According to r²SCAN+rVV10, LuSe$_{2}$Tl (space group No. 166) has a phonon contribution to the Helmholtz free energy (T = 50 K) of 17 meV/atom, a phonon contribution to the Helmholtz free energy (T = 100 K) of 9 meV/atom, a phonon contribution to the Helmholtz free energy (T = 200 K) of -22 meV/atom, a phonon contribution to the Helmholtz free energy (T = 298 K) of -64 meV/atom, a phonon contribution to the Helmholtz free energy (T = 600 K) of -239 meV/atom and a phonon contribution to the Helmholtz free energy (T = 1000 K) of -532 meV/atom.
According to r2SCAN meta-GGA, Cu$_{8}$S$_{3}$Se$_{3}$ (space group No. 166) has a g(E$_{F}$) of 0.25 per eV per atom.